DFT results

Calculations on Y3As2Se (C2/m) with PET-OMat-S (machine-learned potential) yield a conventional cell volume (12 atoms) of 294.1 Å³ and a volume per atom of 24.51 Å³.